{"compound": "V5Ru4Rh", "space_group": "P4/mmm", "method": "DFT (r2SCAN)", "electric field gradient (EFG) Vzz at rhodium nuclei [×10²¹ V/m²]": 2.10, "asymmetry parameter of the electric field gradient at Rh": 0.00}
{"compound": "Ti3V2B6", "space_group": "Cmmm", "method": "DFT (r2SCAN)", "electric field gradient (EFG) Vzz at vanadium nuclei [×10²¹ V/m²]": 2.31, "asymmetry parameter of the electric field gradient at V": 0.17, "absolute value of eQV_zz/h at the vanadium nucleus [MHz]": 2.90, "highest zero-field quadrupole resonance frequency of the V nuclei [MHz]": 0.619}
{"compound": "PuZnPN", "space_group": "R-3m", "method": "DFT (r2SCAN)", "electric field gradient (EFG) Vzz at nitrogen nuclei [×10²¹ V/m²]": -0.13, "asymmetry parameter of the electric field gradient at N": 0.00, "absolute value of eQV_zz/h at the nitrogen nucleus [MHz]": 0.062, "highest zero-field quadrupole resonance frequency of the N nuclei [MHz]": 0.047}
{"compound": "BaPt4Zn6", "space_group": "P-6m2", "method": "DFT (r2SCAN)", "electric field gradient (EFG) Vzz at barium nuclei [×10²¹ V/m²]": -3.41, "asymmetry parameter of the electric field gradient at Ba": 0.00, "absolute value of eQV_zz/h at the barium nucleus [MHz]": 19.5, "highest zero-field quadrupole resonance frequency of the Ba nuclei [MHz]": 9.73}
{"compound": "C4H4ILiO5", "space_group": "P21/c", "method": "r2SCAN+rVV10", "electric field gradient (EFG) Vzz at lithium nuclei [×10²¹ V/m²]": -0.099, "asymmetry parameter of the electric field gradient at Li": 0.64, "absolute value of eQV_zz/h at the lithium nucleus [MHz]": 0.096, "highest zero-field quadrupole resonance frequency of the Li nuclei [MHz]": 0.051, "electric field gradient (EFG) Vzz at iodine nuclei [×10²¹ V/m²]": 113, "asymmetry parameter of the electric field gradient at I": 0.25}
{"compound": "LiAmTi2O6", "space_group": "Pmc21", "method": "DFT (r2SCAN)", "electric field gradient (EFG) Vzz at lithium nuclei [×10²¹ V/m²]": -0.129, "asymmetry parameter of the electric field gradient at Li": 0.78, "absolute value of eQV_zz/h at the lithium nucleus [MHz]": 0.125, "highest zero-field quadrupole resonance frequency of the Li nuclei [MHz]": 0.068, "electric field gradient (EFG) Vzz at titanium nuclei [×10²¹ V/m²]": 2.47, "asymmetry parameter of the electric field gradient at Ti": 0.51}
{"compound": "HoZn2", "space_group": "Imma", "method": "DFT (r2SCAN)", "electric field gradient (EFG) Vzz at zinc nuclei [×10²¹ V/m²]": 5.07, "asymmetry parameter of the electric field gradient at Zn": 0.02, "absolute value of eQV_zz/h at the zinc nucleus [MHz]": 15.0, "highest zero-field quadrupole resonance frequency of the Zn nuclei [MHz]": 4.49}
{"compound": "Sr2PtCu3Ga4", "space_group": "P-4m2", "method": "DFT (r2SCAN)", "electric field gradient (EFG) Vzz at strontium nuclei [×10²¹ V/m²]": -0.30, "asymmetry parameter of the electric field gradient at Sr": 0.54, "absolute value of eQV_zz/h at the strontium nucleus [MHz]": 2.22, "highest zero-field quadrupole resonance frequency of the Sr nuclei [MHz]": 0.362}
{"compound": "Ti2V3Ru", "space_group": "P63/mmc", "method": "DFT (r2SCAN)", "electric field gradient (EFG) Vzz at titanium nuclei [×10²¹ V/m²]": -1.13, "asymmetry parameter of the electric field gradient at Ti": 0.00, "absolute value of eQV_zz/h at the titanium nucleus [MHz]": 6.76, "highest zero-field quadrupole resonance frequency of the Ti nuclei [MHz]": 1.45, "electric field gradient (EFG) Vzz at vanadium nuclei [×10²¹ V/m²]": 1.11, "asymmetry parameter of the electric field gradient at V": 0.69}
{"compound": "Y3Mn3S8", "space_group": "R-3m", "method": "DFT (r2SCAN)", "electric field gradient (EFG) Vzz at yttrium nuclei [×10²¹ V/m²]": 1.53, "asymmetry parameter of the electric field gradient at Y": 0.93}
{"compound": "Ag6AlSn", "space_group": "P4/mmm", "method": "DFT (r2SCAN)", "electric field gradient (EFG) Vzz at aluminum nuclei [×10²¹ V/m²]": -0.13, "asymmetry parameter of the electric field gradient at Al": 0.00, "absolute value of eQV_zz/h at the aluminum nucleus [MHz]": 0.471, "highest zero-field quadrupole resonance frequency of the Al nuclei [MHz]": 0.141, "electric field gradient (EFG) Vzz at tin nuclei [×10²¹ V/m²]": 1.90, "asymmetry parameter of the electric field gradient at Sn": 0.00}
{"compound": "Mg2Au2Zn", "space_group": "Immm", "method": "DFT (r2SCAN)", "electric field gradient (EFG) Vzz at magnesium nuclei [×10²¹ V/m²]": -0.67, "asymmetry parameter of the electric field gradient at Mg": 0.18, "absolute value of eQV_zz/h at the magnesium nucleus [MHz]": 3.21, "highest zero-field quadrupole resonance frequency of the Mg nuclei [MHz]": 0.957, "electric field gradient (EFG) Vzz at zinc nuclei [×10²¹ V/m²]": 9.32, "asymmetry parameter of the electric field gradient at Zn": 0.41}
{"compound": "Rb2Bi2USe6", "space_group": "C2/m", "method": "r2SCAN+rVV10", "electric field gradient (EFG) Vzz at rubidium nuclei [×10²¹ V/m²]": -4.14, "asymmetry parameter of the electric field gradient at Rb": 0.21, "absolute value of eQV_zz/h at the rubidium nucleus [MHz]": 13.4, "highest zero-field quadrupole resonance frequency of the Rb nuclei [MHz]": 6.73, "electric field gradient (EFG) Vzz at bismuth nuclei [×10²¹ V/m²]": -6.42, "asymmetry parameter of the electric field gradient at Bi": 0.19}
{"compound": "Mn4Zn2CN", "space_group": "P-3m1", "method": "DFT (r2SCAN)", "electric field gradient (EFG) Vzz at zinc nuclei [×10²¹ V/m²]": -4.81, "asymmetry parameter of the electric field gradient at Zn": 0.08, "absolute value of eQV_zz/h at the zinc nucleus [MHz]": 14.2, "highest zero-field quadrupole resonance frequency of the Zn nuclei [MHz]": 4.25, "electric field gradient (EFG) Vzz at carbon nuclei [×10²¹ V/m²]": 0.57, "asymmetry parameter of the electric field gradient at C": 0.20}
{"compound": "ZnIn5S8", "space_group": "F-43m", "method": "DFT (r2SCAN)", "electric field gradient (EFG) Vzz at zinc nuclei [×10²¹ V/m²]": 0.00}
{"compound": "LiSnO(AsO4)", "space_group": "C2/c", "method": "DFT (r2SCAN)", "electric field gradient (EFG) Vzz at lithium nuclei [×10²¹ V/m²]": -0.22, "asymmetry parameter of the electric field gradient at Li": 0.33, "absolute value of eQV_zz/h at the lithium nucleus [MHz]": 0.209, "highest zero-field quadrupole resonance frequency of the Li nuclei [MHz]": 0.106, "electric field gradient (EFG) Vzz at tin nuclei [×10²¹ V/m²]": -21.0, "asymmetry parameter of the electric field gradient at Sn": 0.30}
{"compound": "CsRuH2Cl8", "space_group": "C2/m", "method": "r2SCAN+rVV10", "electric field gradient (EFG) Vzz at cesium nuclei [×10²¹ V/m²]": 6.54, "asymmetry parameter of the electric field gradient at Cs": 0.85, "absolute value of eQV_zz/h at the cesium nucleus [MHz]": 0.542, "highest zero-field quadrupole resonance frequency of the Cs nuclei [MHz]": 0.107, "electric field gradient (EFG) Vzz at ruthenium nuclei [×10²¹ V/m²]": 1.37, "asymmetry parameter of the electric field gradient at Ru": 0.37}
{"compound": "Sr2TiMoO6", "space_group": "Pmmm", "method": "r2SCAN+U", "electric field gradient (EFG) Vzz at strontium nuclei [×10²¹ V/m²]": -1.01, "asymmetry parameter of the electric field gradient at Sr": 0.18, "absolute value of eQV_zz/h at the strontium nucleus [MHz]": 7.46, "highest zero-field quadrupole resonance frequency of the Sr nuclei [MHz]": 1.24, "electric field gradient (EFG) Vzz at titanium nuclei [×10²¹ V/m²]": 2.30, "asymmetry parameter of the electric field gradient at Ti": 0.77}
{"compound": "CaCuZnAl", "space_group": "R3m", "method": "DFT (r2SCAN)", "electric field gradient (EFG) Vzz at calcium nuclei [×10²¹ V/m²]": -2.24, "asymmetry parameter of the electric field gradient at Ca": 0.00, "absolute value of eQV_zz/h at the calcium nucleus [MHz]": 2.21, "highest zero-field quadrupole resonance frequency of the Ca nuclei [MHz]": 0.474, "electric field gradient (EFG) Vzz at copper nuclei [×10²¹ V/m²]": 3.98, "asymmetry parameter of the electric field gradient at Cu": 0.00}
{"compound": "K2Ce2InS6", "space_group": "C2/m", "method": "r2SCAN+rVV10", "electric field gradient (EFG) Vzz at potassium nuclei [×10²¹ V/m²]": -1.75, "asymmetry parameter of the electric field gradient at K": 0.04, "absolute value of eQV_zz/h at the potassium nucleus [MHz]": 2.55, "highest zero-field quadrupole resonance frequency of the K nuclei [MHz]": 1.28, "electric field gradient (EFG) Vzz at indium nuclei [×10²¹ V/m²]": -5.35, "asymmetry parameter of the electric field gradient at In": 0.14}
{"compound": "SrPd5Ge3", "space_group": "Cmcm", "method": "DFT (r2SCAN)", "electric field gradient (EFG) Vzz at strontium nuclei [×10²¹ V/m²]": 0.96, "asymmetry parameter of the electric field gradient at Sr": 0.65, "absolute value of eQV_zz/h at the strontium nucleus [MHz]": 7.10, "highest zero-field quadrupole resonance frequency of the Sr nuclei [MHz]": 1.14}
{"compound": "Y2Ag2Sn", "space_group": "P4/mbm", "method": "DFT (r2SCAN)", "electric field gradient (EFG) Vzz at yttrium nuclei [×10²¹ V/m²]": -6.03, "asymmetry parameter of the electric field gradient at Y": 0.33, "electric field gradient (EFG) Vzz at silver nuclei [×10²¹ V/m²]": -4.80, "asymmetry parameter of the electric field gradient at Ag": 0.23, "electric field gradient (EFG) Vzz at tin nuclei [×10²¹ V/m²]": 5.94, "asymmetry parameter of the electric field gradient at Sn": 0.00}
{"compound": "TiPt4Zn3", "space_group": "Pmma", "method": "DFT (r2SCAN)", "electric field gradient (EFG) Vzz at titanium nuclei [×10²¹ V/m²]": -1.59, "asymmetry parameter of the electric field gradient at Ti": 0.32, "absolute value of eQV_zz/h at the titanium nucleus [MHz]": 9.49, "highest zero-field quadrupole resonance frequency of the Ti nuclei [MHz]": 2.01}
{"compound": "CsSrCdBr5", "space_group": "C2/c", "method": "r2SCAN+rVV10", "electric field gradient (EFG) Vzz at cesium nuclei [×10²¹ V/m²]": 6.19, "asymmetry parameter of the electric field gradient at Cs": 0.15, "absolute value of eQV_zz/h at the cesium nucleus [MHz]": 0.514, "highest zero-field quadrupole resonance frequency of the Cs nuclei [MHz]": 0.110, "electric field gradient (EFG) Vzz at strontium nuclei [×10²¹ V/m²]": -5.96, "asymmetry parameter of the electric field gradient at Sr": 0.22}
{"compound": "Sc4HfRu", "space_group": "P4/mmm", "method": "DFT (r2SCAN)", "electric field gradient (EFG) Vzz at hafnium nuclei [×10²¹ V/m²]": 10.3, "asymmetry parameter of the electric field gradient at Hf": 0.00, "absolute value of eQV_zz/h at the hafnium nucleus [MHz]": 839, "highest zero-field quadrupole resonance frequency of the Hf nuclei [MHz]": 180, "electric field gradient (EFG) Vzz at ruthenium nuclei [×10²¹ V/m²]": 5.40, "asymmetry parameter of the electric field gradient at Ru": 0.00}
{"compound": "SrAg2Zn3", "space_group": "P6/mmm", "method": "DFT (r2SCAN)", "electric field gradient (EFG) Vzz at strontium nuclei [×10²¹ V/m²]": 3.78, "asymmetry parameter of the electric field gradient at Sr": 0.00, "absolute value of eQV_zz/h at the strontium nucleus [MHz]": 27.9, "highest zero-field quadrupole resonance frequency of the Sr nuclei [MHz]": 4.65, "electric field gradient (EFG) Vzz at silver nuclei [×10²¹ V/m²]": -6.80, "asymmetry parameter of the electric field gradient at Ag": 0.00}
{"compound": "AgMgIrCl6", "space_group": "P-31c", "method": "DFT (r2SCAN)", "electric field gradient (EFG) Vzz at silver nuclei [×10²¹ V/m²]": -2.34, "asymmetry parameter of the electric field gradient at Ag": 0.00, "electric field gradient (EFG) Vzz at magnesium nuclei [×10²¹ V/m²]": 0.34, "asymmetry parameter of the electric field gradient at Mg": 0.00, "absolute value of eQV_zz/h at the magnesium nucleus [MHz]": 1.62, "highest zero-field quadrupole resonance frequency of the Mg nuclei [MHz]": 0.485}
{"compound": "FrSb2Se4", "space_group": "P-1", "method": "r2SCAN+rVV10", "electric field gradient (EFG) Vzz at francium nuclei [×10²¹ V/m²]": -11.8, "asymmetry parameter of the electric field gradient at Fr": 0.28}
{"compound": "Hf4Ti3", "space_group": "P63/m", "method": "DFT (r2SCAN)", "electric field gradient (EFG) Vzz at titanium nuclei [×10²¹ V/m²]": 0.83, "asymmetry parameter of the electric field gradient at Ti": 0.91, "absolute value of eQV_zz/h at the titanium nucleus [MHz]": 4.95, "highest zero-field quadrupole resonance frequency of the Ti nuclei [MHz]": 0.965}
{"compound": "BaRhCu2", "space_group": "R3m", "method": "DFT (r2SCAN)", "electric field gradient (EFG) Vzz at barium nuclei [×10²¹ V/m²]": -13.4, "asymmetry parameter of the electric field gradient at Ba": 0.00, "absolute value of eQV_zz/h at the barium nucleus [MHz]": 76.5, "highest zero-field quadrupole resonance frequency of the Ba nuclei [MHz]": 38.3, "electric field gradient (EFG) Vzz at rhodium nuclei [×10²¹ V/m²]": 7.03, "asymmetry parameter of the electric field gradient at Rh": 0.00}
{"compound": "Sr2IrPd3As4", "space_group": "P-4m2", "method": "DFT (r2SCAN)", "electric field gradient (EFG) Vzz at strontium nuclei [×10²¹ V/m²]": 0.92, "asymmetry parameter of the electric field gradient at Sr": 0.23, "absolute value of eQV_zz/h at the strontium nucleus [MHz]": 6.76, "highest zero-field quadrupole resonance frequency of the Sr nuclei [MHz]": 1.12}
{"compound": "Hf5TiN5", "space_group": "C2/m", "method": "DFT (r2SCAN)", "electric field gradient (EFG) Vzz at titanium nuclei [×10²¹ V/m²]": -2.10, "asymmetry parameter of the electric field gradient at Ti": 0.89, "absolute value of eQV_zz/h at the titanium nucleus [MHz]": 12.5, "highest zero-field quadrupole resonance frequency of the Ti nuclei [MHz]": 2.46}